Simulation summary

With PET-OMat-S (machine-learned potential), we obtain for Cu5Co3Ni6 (Cm) a cell volume V of 312.2 Å³ and a number of atoms in the cell of 28.

With PET-OMat-S (machine-learned potential), we obtain for TiWAl2Co2 (Pm, no. 6) a unit-cell volume (Z = 2) of 161.0 Å³.

With MACE-MPA-0 (machine-learned potential), we obtain for CuAlSn2O6 (R3) a cell volume V (hexagonal axes) of 339.3 Å³ and a number of atoms in the cell of 30.

With r2SCAN meta-GGA, we obtain for Zr3O4 (I4/mmm) a unit cell volume of 173.3 Å³ and a number of formula units Z of 2.